Calculations on monoclinic Zn₂Cr₃O₈ (C2/m) with DFT (PBEsol) yield a volume of the conventional unit cell (Z = 2) of 270.3 Å³.
Calculations on trigonal PdAgAuIn (P3m1) with optB86b-vdW yield a cell volume of 71.89 Å³ and a number of atoms in the cell of 4.
Calculations on rhombohedral InGaAs₂ (R-3m) with DFT (PBEsol) yield a conventional cell volume (hexagonal axes) of 247.2 Å³ and a number of atoms in the cell of 12.
Calculations on tetragonal CaMg₂Au₂ (I4/mmm) with vdW-DF2 yield a unit cell volume of 241.9 Å³ and a number of atoms in the cell of 10.
With DFT (PBEsol), we obtain for BaTlGeH (P3m1) a unit cell volume of 97.28 Å³, a number of atoms in the cell of 4 and a volume per atom of 24.32 Å³.
Calculations on cubic BiMg₃I₃ (I4₁32) with r2SCAN+rVV10 yield a volume of the unit cell of 2156 Å³ and a number of formula units Z of 8.
With r2SCAN meta-GGA, we obtain for trigonal Cs₃Tl(TeO₃)₂ (P3) a unit cell volume of 305.9 Å³ and a number of formula units Z of 1.
Calculations on cubic Cs₂NaErF₆ (Fm-3m) with r2SCAN meta-GGA yield a cell volume V of 725.2 Å³ and a number of formula units Z of 4.
Calculations on Hf3TiFe4 (P4/mmm) with SevenNet-l3i5 (machine-learned potential) yield a cell volume of 118.3 Å³ and a number of formula units Z of 1.
With r2SCAN meta-GGA, we obtain for orthorhombic Ca₃Hf₂TiIr₃Ga₃ (Imm2) a volume of the conventional unit cell of 415.6 Å³ and a number of atoms in the cell of 24.
With r2SCAN meta-GGA, we obtain for indium monotelluride-II a unit cell volume of 242.0 Å³ and a number of formula units Z of 4.
Calculations on hexagonal AgCuAl₂O₄ (P-6m2) with r2SCAN meta-GGA yield a cell volume (8 atoms) of 83.68 Å³.
Calculations on tetragonal BaLa₂N₂ (I4/mmm) with r2SCAN meta-GGA yield a cell volume of 270.6 Å³ and a number of formula units Z of 2.
Calculations on rhombohedral HfTi₂Cr₂N₅ (R3m) with PET-OMat-S (machine-learned potential) yield a cell volume (hexagonal axes, 30 atoms) of 292.3 Å³.
With r2SCAN+U, we obtain for cubic ZnW₂O₄ (Fd-3m) a cell volume V of 674.2 Å³, a number of formula units Z of 8 and a volume per atom of 12.04 Å³.
Calculations on rhombohedral Mo₃W₃Si₂ (R32) with PET-OMat-S (machine-learned potential) yield a volume of the unit cell (hexagonal axes) of 359.1 Å³ and a number of formula units Z of 3.
With r2SCAN meta-GGA, we obtain for tetragonal SrHfN₂ (P4/nmm) a unit cell volume of 133.3 Å³, a number of formula units Z of 2 and a volume per atom of 16.66 Å³.
With BEEF-vdW, we obtain for hexagonal KBa₄Zn₂Al₃Bi (P-6m2) a cell volume V of 358.0 Å³, a number of atoms in the cell of 11 and a volume per atom of 32.55 Å³.
With rigid-ion Morse (force field), we obtain for orthorhombic Sn₃GeO₈ (Pmmm) a volume of the unit cell (12 atoms) of 135.8 Å³.
Calculations on stannite-type silver zinc tin sulfide with SevenNet-0+D3(BJ) (machine-learned potential) yield a volume of the conventional unit cell of 361.9 Å³, a number of formula units Z of 2 and a volume per atom of 22.62 Å³.
Calculations on NiReO4 (P21/c) with r2SCAN meta-GGA yield a cell volume V (12 atoms) of 126.1 Å³.
With r2SCAN meta-GGA, we obtain for orthorhombic PrNiGa (Pnma) a unit cell volume (Z = 4) of 230.9 Å³.
Calculations on rhombohedral BiIn₂GaO₆ (R3) with DFT (PBEsol) yield a volume of the conventional unit cell (hexagonal axes, 30 atoms) of 377.3 Å³.
Calculations on CoBe2 (Cmmm) with r2SCAN meta-GGA yield a unit cell volume (Z = 4) of 100.6 Å³.
Calculations on Cu2OSe (P3m1) with DFT-LDA yield a cell volume of 170.0 Å³ and a number of atoms in the cell of 12.
Calculations on C16H12Cl4N2 (P21/c) with r2SCAN+rVV10 yield a cell volume of 763.6 Å³ and a number of formula units Z of 2.
Calculations on tetragonal Ca₄PbO₅ (I4) with r2SCAN meta-GGA yield a unit cell volume (Z = 2) of 294.2 Å³.
With r2SCAN+rVV10, we obtain for LaAg3(CN)6·3H2O (P63/mcm) a cell volume of 686.5 Å³ and a number of formula units Z of 2.
Calculations on Y2Cu2Cd (Immm) with optB88-vdW yield a unit cell volume of 208.3 Å³ and a number of formula units Z of 2.
With HSE06 hybrid DFT, we obtain for Mg4Nb2O9 (P-3c1) a conventional cell volume of 321.6 Å³, a number of atoms in the cell of 30 and a volume per atom of 10.72 Å³.
With r2SCAN+rVV10, we obtain for Zr2Ti3MoCu2 (P4mm) a cell volume of 134.0 Å³ and a number of atoms in the cell of 8.
Calculations on tetragonal Hf₃Ni (P4/mmm) with OFR2 yield a unit-cell volume (Z = 1) of 73.40 Å³ and a volume per atom of 18.35 Å³.